{"formula": "tetragonal Al4Bi2BaO12", "sg": "I4/m, #87", "case": "at T = 300 K", "xc": "r²SCAN", "frequency at 50% cumulative lattice thermal conductivity for 100 nm grains [cm-1]": 63, "frequency at 90% cumulative lattice thermal conductivity for 100 nm grains [cm-1]": 266}
{"formula": "tetragonal AgSiBO4", "sg": "I-4, #82", "case": "at T = 600 K", "xc": "r²SCAN", "frequency at 50% cumulative lattice thermal conductivity for 100 nm grains [cm-1]": 171, "frequency at 90% cumulative lattice thermal conductivity for 100 nm grains [cm-1]": 467}
{"formula": "trigonal Ta2Mn4O9", "sg": "P-3c1, #165", "case": "at T = 600 K", "xc": "r2SCAN+U", "frequency at 50% cumulative lattice thermal conductivity for 100 nm grains [cm-1]": 62, "frequency at 90% cumulative lattice thermal conductivity for 100 nm grains [cm-1]": 200}